Calculated properties

lead thiosilicate (Pb2SiS4) in P21/c
functional: r2SCAN shifted to the HSE06 gap
onset of direct absorption at 1 per μm: 3.23 eV
calculated onset above band gap: 0.26 eV
onset of direct absorption at 10 per μm: 3.42 eV
direct absorption at 589 nm: 0.00 per μm
efficiency of an ideal solar cell 0.5 μm thick by direct absorption: 2.8 %

Ba2FeF6 in Cmce
functional: r2SCAN+U shifted to the HSE06 gap
onset of direct absorption at 1 per μm: 4.58 eV
calculated onset above band gap: 0.09 eV
onset of direct absorption at 10 per μm: 7.99 eV
direct absorption at 589 nm: 0.00 per μm
efficiency of an ideal solar cell 0.5 μm thick by direct absorption: 0.0 %